Simulation summary

PW91 run on rock salt zirconium nitride finished: unit-cell volume = 97.55 Å³, number of formula units Z = 4, volume per atom = 12.19 Å³
r²SCAN run on Mg2PdAl [P4/mmm] finished: unit-cell volume (Z = 1) = 67.24 Å³
LDA run on simple cubic Bi [Pm-3m] finished: unit-cell volume (1 atom) = 32.56 Å³
HSE06+D3 run on Cs2AsSe2 [C2/m] finished: unit-cell volume = 735.0 Å³, number of formula units Z = 4
AM05+SOC run on MgZnSn [F-43m] finished: unit-cell volume = 257.8 Å³, number of formula units Z = 4
r²SCAN run on palladseite (Pd17Se15) finished: unit-cell volume (64 atoms) = 1224 Å³, volume per atom = 19.12 Å³
r²SCAN+D3(BJ) run on TaMo3Se6Te2 [Cm] finished: unit-cell volume (Z = 2) = 530.1 Å³
r²SCAN+rVV10 run on copper selenite [P-1] finished: unit-cell volume = 130.0 Å³, number of formula units Z = 2